Calculated properties

Formula, Symmetry, Method, Result
monoclinic MgNiFe2Mo2O8, C2/m, r²SCAN+U, magnetization allowing for noncollinear spins 0.32 T; net magnetisation per magnetic atom with non-collinear spins allowed 0.86 μ_B
tetragonal La2Cu4AlGe3, P-4m2, r²SCAN, Al NQCC (absolute value) 11.0 MHz; highest nuclear quadrupole resonance frequency of aluminum 3.30 MHz